At the GGA-PBE level, PtPdGeSi (Pmn2_1, no. 31) shows a unit cell volume (8 atoms) of 127.6 Å³.

At the r2SCAN meta-GGA level, TiSn3S4Se4 (C2/m, no. 12) shows a unit-cell volume of 588.6 Å³ and a number of atoms in the cell of 24.

At the SCAN level, RbRhS2 (R3m, no. 160) shows a unit cell volume (hexagonal axes) of 252.4 Å³, a number of formula units Z of 3 and a volume per atom of 21.04 Å³.

According to WC, KSnAs (P6_3mc, no. 186) has a conventional cell volume (Z = 2) of 185.2 Å³.